{"formula": "KMnVF6", "sg": "Imma", "xc": "r2SCAN+U", "formation energy [eV per atom]": -3.09}